Computed values

Compound & System & Theory & Energy relative to the unstrained structure [meV atom⁻¹] & Uniaxial stress σ (positive in tension) [GPa] \\
\hline
palladinite (palladium(II) oxide) & +2% [001] uniaxial strain & r2SCAN meta-GGA & 3.224 & 4.154 \\